## Ga2ReN3 (Cmc21)
r2SCAN meta-GGA results
unit-cell volume (24 atoms): 277.0 Å³

## Au4Pb4Bi3Sb (P-43m)
PET-OMAD-S (machine-learned potential) results
unit-cell volume: 332.2 Å³
number of formula units Z: 1
volume per atom: 27.68 Å³